Simulation summary

According to r²SCAN+rVV10 with HSE06 band edges, a Ca4Sb2O(001) [I4/mmm]/Si3N4(10-10) [P31c] junction has an Ev(Ca4Sb2O) - Ev(Si3N4) of 2.28 eV and an Ec(Ca4Sb2O) - Ec(Si3N4) of -2.50 eV. At the r²SCAN+rVV10 level, Ca3Bi4 [Cmcm, orthorhombic] shows a density of states at the Fermi level with spin-orbit coupling of 0.42 per eV per atom.